{"compound": "ZrNAt", "space_group": "Pmmn", "method": "HSE06+D3", "volume of the conventional unit cell (6 atoms) [Å³]": 153.2, "volume per atom [Å³]": 25.53}